Computed values

[DFT-LDA] Ag5IO6 (R-3c): formation enthalpy = -0.33 eV/atom
[r2SCAN+rVV10] Li5Ga7Al3Sn5Sb5 (Pmm2, orthorhombic): formation enthalpy = -0.23 eV/atom
[SevenNet-l3i5 (machine-learned potential)] Ta4CoRh (F-43m) (remark: not the ground state): formation enthalpy = 0.71 eV/atom
[r²SCAN] Ga3Ge (gallium germanide) (Fm-3m, cubic): formation enthalpy = 0.27 eV/atom
[r²SCAN] BaAuSn intermetallic (P-6m2, hexagonal) (remark: doubtful: it includes the strain energy of another functional's geometry): formation enthalpy = -0.76 eV/atom
[r²SCAN] Si5N6 (P21/m, monoclinic): formation enthalpy = -1.01 eV/atom
[r²SCAN] Rh2Al intermetallic (Cmcm, orthorhombic): formation enthalpy = -0.70 eV/atom
[r²SCAN] Mn9Fe4Ga11 intermetallic (Cmmm, orthorhombic): formation enthalpy = -0.12 eV/atom
[GGA-PBEsol] MgZnSi2P4O16 (C2/m, monoclinic): formation enthalpy = -2.33 eV/atom
[LAK] Cd4OS3 (Pmn21, orthorhombic) (remark: doubtful: it includes the strain energy of another functional's geometry): formation enthalpy = -1.02 eV/atom
[PET-MAD-S 1.6 (machine-learned potential)] LaPdGa2 (Cmcm): formation enthalpy = -0.85 eV/atom
[r²SCAN] Rb2Pu2O5 (P4/mmm): formation enthalpy = -2.72 eV/atom
[rev-vdW-DF2] MgCu2ZnO4 (magnesium copper zinc oxide) (Pmm2, orthorhombic): formation enthalpy = -1.17 eV/atom
[r2SCAN+U] Cr4WF12 (I4/mmm): formation enthalpy = -2.63 eV/atom
[r2SCAN+rVV10] CuTe2 (P-3m1): formation enthalpy = -0.01 eV/atom
[r2SCAN+SOC] BaAg2AlSn intermetallic (Imm2, orthorhombic): formation enthalpy = -0.33 eV/atom